We ran r2SCAN on Sc4RuZn3 intermetallic in P4/mmm and found that its modulus of rigidity (G) is 54.2 GPa, its elastic modulus is 136 GPa, its negative ratio of transverse to axial strain is 0.26, its crystal density is 5.51 g/cc, its inverse volume compressibility is 94.3 GPa and its universal elastic anisotropy (AU) is 0.41. When NaBaScSi2O7 in P21/m is calculated with r2SCAN, the modulus of rigidity (G) is 47.3 GPa, the elastic modulus is 122 GPa, the negative ratio of transverse to axial strain is 0.29, the crystal density is 3.87 g/cc, the inverse volume compressibility is 94.6 GPa and the universal elastic anisotropy (AU) is 1.2.